Ba<sub>2</sub>YAlO<sub>5</sub> (space group P2<sub>1</sub>/m); DFT-HSE06; calculated E<sub>g</sub> (direct) 5.11 eV; calculated band gap in the presence of spin-orbit coupling 5.09 eV